{"compound": "Ca₃CoIrO₆", "space_group": "C2/c, monoclinic", "method": "r2SCAN+U", "distance to the convex hull [meV per atom]": 28, "ρ [g/cm³]": 5.86, "formation energy with SOC [eV per atom]": -2.316}
{"compound": "La2CuTiS5", "space_group": "Cmc21", "method": "DFT (r2SCAN)", "distance to the convex hull [meV per atom]": 14, "energy of cohesion [eV per atom]": 5.38, "ρ [g/cm³]": 4.91}
{"compound": "Na₂AgP₂O₇", "space_group": "C2/c, monoclinic", "method": "DFT (r2SCAN)", "distance to the convex hull [meV per atom]": 0.0, "energy of cohesion [eV per atom]": 4.70, "ρ [g/cm³]": 3.40}
{"compound": "ordered Hg₀.₅Cd₀.₅Te", "space_group": "Pmn2₁, orthorhombic", "method": "r2SCAN+rVV10", "distance to the convex hull [meV per atom]": 9, "energy of cohesion [eV per atom]": 2.10, "ρ [g/cm³]": 6.80, "formation energy with SOC [eV per atom]": -0.334}
{"compound": "LaBi₅O₉", "space_group": "Cm, monoclinic", "method": "DFT (r2SCAN)", "distance to the convex hull [meV per atom]": 77, "energy of cohesion [eV per atom]": 4.36, "ρ [g/cm³]": 8.62, "formation energy with SOC [eV per atom]": -1.494}
{"compound": "Th₄Cm₃O₁₄", "space_group": "C2/m, monoclinic", "method": "DFT (r2SCAN)", "distance to the convex hull [meV per atom]": 21, "energy of cohesion [eV per atom]": 7.24, "ρ [g/cm³]": 10.68, "net magnetisation [μB per formula unit]": 0.00, "formation energy with SOC [eV per atom]": -3.695}
{"compound": "CaBi₂O₆", "space_group": "P4₂/mnm, tetragonal", "method": "DFT (r2SCAN)", "distance to the convex hull [meV per atom]": 55, "energy of cohesion [eV per atom]": 4.08, "ρ [g/cm³]": 7.24, "formation energy with SOC [eV per atom]": -1.345}
{"compound": "Ba₂Pd(AsO₄)₂", "space_group": "C2/m, monoclinic", "method": "DFT (r2SCAN)", "distance to the convex hull [meV per atom]": 13, "energy of cohesion [eV per atom]": 4.82, "ρ [g/cm³]": 4.79}
{"compound": "BaMn2O4", "space_group": "P21/m", "method": "r2SCAN+U", "distance to the convex hull [meV per atom]": 11, "ρ [g/cm³]": 5.29}
{"compound": "Ba₂Mg₂MnF₁₀", "space_group": "C2/m, monoclinic", "method": "r2SCAN+U", "distance to the convex hull [meV per atom]": 0.0, "ρ [g/cm³]": 4.57}
{"compound": "InBr2Cl", "space_group": "Cm", "method": "r2SCAN+rVV10", "distance to the convex hull [meV per atom]": 3, "energy of cohesion [eV per atom]": 2.89, "ρ [g/cm³]": 4.36}
{"compound": "Na₂Cu₂Si₄O₁₁", "space_group": "P1̄, triclinic", "method": "DFT (r2SCAN)", "distance to the convex hull [meV per atom]": 24, "energy of cohesion [eV per atom]": 5.54, "ρ [g/cm³]": 2.92}